DFT results

Compound & Space group & Case & Functional & Remark & Result \\
\hline
iron zinc germanide FeZnGe4 & I4/mcm & - & r2SCAN & - & mean atomic volume 15.5 Å³ per atom \\
potassium calcium bismuth chloride KCa2BiCl8 & P2/m & - & HSE06 & - & theoretical band-gap energy 4.60 eV \\
copper gallium aluminum sulfide Cu2GaAlS4 & I-4 & valence-band holes & r²SCAN+SOC & - & Seebeck coefficient α for a doping density of 1e+18/cm³ at 600 K 704 uV/K; Seebeck coefficient α for a doping density of 1e+19/cm³ at 600 K 507 uV/K; Seebeck coefficient α for a doping density of 1e+20/cm³ at 600 K 317 uV/K; Seebeck coefficient α for a doping density of 1e+21/cm³ at 600 K 160 uV/K \\
α-quartz silica & P3_221 & complex of a Hf dopant on a Si site and a F interstitial (Hf_{Si}–F_{i}) & HSE06 & Hf_Si–F_i(+1) can rearrange into a lower defect; Hf_Si–F_i can rearrange into a lower defect; the host may rearrange around Hf_Si–F_i(+1); F_i(+1) can rearrange into a lower defect; F_i can rearrange into a lower defect & E_b for Hf_{Si}^0 + F_{i}^+1 → (Hf_{Si}-F_{i})^+1 (positive = bound) 0.72 eV \\
ZrCl4 (zirconium tetrachloride) & Pca2_1 & - & r²SCAN+rVV10 & - & elastic constant C44 5.8 GPa; elastic constant C55 4.7 GPa; elastic constant C66 11.5 GPa \\
K3Sr2UTe6 & C2/m & - & r²SCAN+rVV10 shifted to the HSE06 gap & - & theoretical absorption onset relative to the band gap 0.06 eV; direct absorption onset at α = 10 μm⁻¹ 1.72 eV; direct contribution to the absorption coefficient at 589 nm 7.9 per μm; limiting efficiency of a 0.5-micrometre-thick solar cell based on the direct absorption spectrum 29.9 % \\
Ru6SiSb & P4/mmm & - & PBEsol & - & E_form 0.15 eV atom⁻¹ \\
MoGaAl & Fdd2 & (010) surface & r2SCAN & - & electron work function 4.18 eV \\
YHfCu4Al2 & P-6m2 & - & SOGGA11 & - & electronic DOS in a window of about ±0.2 eV centered on the Fermi energy 0.377 states/eV per atom \\
CsPdCl3 & Pm-3m & - & r²SCAN+rVV10 & - & formation energy relative to the convex hull 0.0 meV/atom; crystal binding energy relative to isolated atoms 3.27 eV atom⁻¹; density ρ 4.60 g/cc \\
Sn2ZrSSe5 & P3m1 & in the unit cell of TiSn2SSe5 & r²SCAN+rVV10 & - & theoretical minimum direct energy gap 1.155 eV \\
Am2O2Cl & P-3m1 & - & r2SCAN & - & theoretical E_g (with SOC) 0.00 eV \\
Y3CuAl5 & P-62m & - & PET-MAD-S 1.6 (machine-learned potential) & - & E_form -0.54 eV atom⁻¹ \\
CoPbHBP2O9 & P-1 & - & r²SCAN+U & - & net spin moment 0.00 μB per atom \\
amorphous La22Al12Sr7.5O58.5 & - & - & r²SCAN+rVV10 & a learned potential made the glass; this method failed its lab check; its conductivities tend to be low & thermal conductivity (Allen-Feldman, 600 K) 0.785 W/m·K \\
bismuth gold fluoride Bi2AuF12 & P-1 & - & r²SCAN+rVV10 and HSE06 & - & electronic dielectric constant 2.80; ionic contribution to the dielectric constant 3.29; n 1.67; refractive index anisotropy (Δn) 0.090; sub-bandgap reflectance 0.064; high-frequency polarizability α_∞ 19.4 Å³ per formula unit \\